Calculations on CePN3 (space group Cmcm) with r²SCAN yield an effective mass of electrons of 18.00 m_e. Calculations on Tl4GeSe4 (space group C2/c) with r2SCAN+rVV10 yield an effective mass of electrons of 0.42 m_e. Calculations on Fr2RuCl6 (space group Fm-3m) with r2SCAN+rVV10 yield an effective mass of electrons of 14.00 m_e. Calculations on Ra2ScTaO6 (space group Fm-3m) with r²SCAN yield an effective mass of electrons of 0.71 m_e. With GLLB-SC, we obtain for a 2D sheet of Sn4Se3Te (+2.25% biaxial strain in its plane) an effective mass of electrons of 0.21 m_e. Calculations on KSr2PuO5 (space group Immm) with r²SCAN yield an effective mass of electrons of 41.00 m_e. Calculations on Fr2KScCl6 (space group Fm-3m) with r2SCAN+rVV10 yield an effective mass of electrons of 3.50 m_e. Calculations on NaPSe2 (space group R3m) with HSE06 yield an effective mass of electrons of 0.16 m_e. With r2SCAN+rVV10, we obtain for Tl2PdBr3F (space group Amm2) an effective mass of electrons of 0.73 m_e. Calculations on Cs2AuH5 (space group I4mm) (-3% biaxial strain in the (001) plane) with PBEsol+D4 yield an effective mass of electrons of 0.66 m_e. With r²SCAN, we obtain for Sr2Al6O11 (space group Pnnm) an effective mass of electrons of 0.45 m_e. Calculations on dipotassium trimolybdate (space group C2/c) with r²SCAN yield an effective mass of electrons of 12.00 m_e. With r2SCAN+rVV10, we obtain for MgSn2GeO4 (space group I4mm) an effective mass of electrons of 0.81 m_e. Calculations on Ba3PbBr8 (space group I4/mmm) with r2SCAN+rVV10 yield an effective mass of electrons of 0.96 m_e. With mBJ, we obtain for Pb6Se3TeS2 (space group C2/m) an effective mass of electrons of 0.19 m_e. With r²SCAN, we obtain for Cd2(SO4)(OH)2 (space group P21/c) an effective mass of electrons of 0.43 m_e. Calculations on C26H22O10 (space group P-1) with r2SCAN+rVV10 yield an effective mass of electrons of 8.10 m_e. Calculations on MgWO3(TeO3) (space group R3) with r2SCAN+rVV10 yield an effective mass of electrons of 0.94 m_e. With r2SCAN+U, we obtain for Mn2P3O10 (space group P-1) an effective mass of electrons of 7.60 m_e. With r²SCAN, we obtain for GaTeCl (space group Pbca) an effective mass of electrons of 0.65 m_e. Calculations on Sn(BF4)F (space group Cc) with r2SCAN+rVV10 yield an effective mass of electrons of 1.50 m_e. Calculations on InTeO3H (space group P-1) with r²SCAN yield an effective mass of electrons of 0.49 m_e. Calculations on Eu2BN2I (space group P21/m) with r²SCAN yield an effective mass of electrons of 0.47 m_e. Calculations on C28H22Cl2N4O8Re2 (space group P-1) with r2SCAN+rVV10 yield an effective mass of electrons of 44.00 m_e. With HSEsol, we obtain for LiAgAl2S4 (space group I-4) an effective mass of electrons of 0.33 m_e. With PBEsol, we obtain for SbAsV2O8 (space group P2) an effective mass of electrons of 1.24 m_e. Calculations on C10H18MnN4O10 (space group C2/m) with r2SCAN+U+rVV10 yield an effective mass of electrons of 5.20 m_e. Calculations on CsRbO8BrCl (space group R3m) with r²SCAN yield an effective mass of electrons of 1.14 m_e. Calculations on In4Ga2Se5S (space group P3m1) with r2SCAN+D3(BJ) yield an effective mass of electrons of 0.14 m_e. With r2SCAN+U, we obtain for BiFeSc2O6 (space group R3) an effective mass of electrons of 29.00 m_e. Calculations on Na7O2I3 (space group I4/mmm) with r²SCAN yield an effective mass of electrons of 0.30 m_e. With r²SCAN, we obtain for CmPN2 (space group C2/c) an effective mass of electrons of 0.72 m_e.